DFT results

RbH3P2O6 (space group P-1) by BSE on r2SCAN → X-ray linear dichroism (XLD) at the phosphorus K edge 1.20 Mb, energy of the first P K-edge peak below the conduction band minimum (BSE) 2.8 eV